First-principles data

| formula | space group | method | result |
|---|---|---|---|
| CuFe2Ge | P4/mmm | r²SCAN | conventional cell volume (Z = 1) 49.32 Å³ |
| Zn4Ti5SnO16 | Cm | r2SCANh | cell volume V (52 atoms) 574.1 Å³; volume per atom 11.04 Å³ |
| BaGaSn | P63/mmc | r²SCAN | unit cell volume 383.0 Å³; number of atoms in the cell 12 |
| BiGaSr4 | C2/c | r²SCAN | cell volume V (Z = 4) 967.4 Å³ |
| Ba2CdF2Si | P63/mmc | r2SCAN+rVV10 | conventional cell volume (12 atoms) 294.7 Å³ |
| NaMn2SbS | P4mm | r²SCAN | unit-cell volume 125.3 Å³; number of formula units Z 1 |
| InIr2Zn2 | I4/mmm | r²SCAN | cell volume V 148.3 Å³; number of formula units Z 2 |
| Cd2SSe | I-42d | r²SCAN | unit cell volume 432.8 Å³; number of formula units Z 4 |